Computed values

Calculations on WRuCu [I4mm] with AM05 yield a unit-cell volume (Z = 2) of 80.93 Å³. With SOGGA11, we obtain for ScGaN2 [P4/nmm] a unit-cell volume (8 atoms) of 84.06 Å³. Calculations on FeNiP [P4/nmm] with DFT-r2SCAN yield a unit-cell volume of 68.13 Å³, a number of atoms in the cell of 6 and a volume per atom of 11.36 Å³. With RPBE, we obtain for fluorite-type cobalt disilicide a unit-cell volume (Z = 4) of 156.0 Å³. With DFT-r2SCAN, we obtain for LiAg2Al [Fm-3m] a unit-cell volume of 248.3 Å³ and a number of atoms in the cell of 16. Calculations on LaLuAu2O6 [R32] with SevenNet-l3i5 (machine-learned potential) yield a unit-cell volume (hexagonal axes) of 407.1 Å³ and a number of atoms in the cell of 30. Calculations on Ti3Se3S2Te [Cm] with rev-vdW-DF2 yield a unit-cell volume (Z = 2) of 390.3 Å³. Calculations on chalcopyrite InGaP2 [I-42d] with SevenNet-l3i5 (machine-learned potential) yield a unit-cell volume of 376.1 Å³ and a number of formula units Z of 4. With DFT-r2SCAN, we obtain for LaInZnSe3 [P2_1/m] a unit-cell volume of 367.7 Å³ and a number of atoms in the cell of 12. With DFT-HSE06, we obtain for Ag26W7O34 [C2] a unit-cell volume (Z = 2) of 2555 Å³. With rVV10, we obtain for Nb3VS10 [Pm] a unit-cell volume of 322.8 Å³, a number of atoms in the cell of 14 and a volume per atom of 23.06 Å³. With DFT-r2SCAN, we obtain for NbWCN [I4_1md] a unit-cell volume of 172.3 Å³ and a number of formula units Z of 4. Calculations on Ge3SiS8 [C2] with r2SCAN+rVV10 yield a unit-cell volume of 1158 Å³ and a number of formula units Z of 4. Calculations on lead selenide (PbSe) [I4/mmm] with vdW-DF2 yield a unit-cell volume (Z = 4) of 288.9 Å³. With r2SCAN+rVV10, we obtain for NaSbBr4 [C2/c] a unit-cell volume (Z = 4) of 763.2 Å³ and a volume per atom of 31.80 Å³. Calculations on arsenic telluride (As2Te3) [C2/m] with rev-vdW-DF2 (remark: doubtful: it relaxed to a cell whose proportions differ from the given one's by over 8%) yield a unit-cell volume of 286.6 Å³ and a number of atoms in the cell of 10.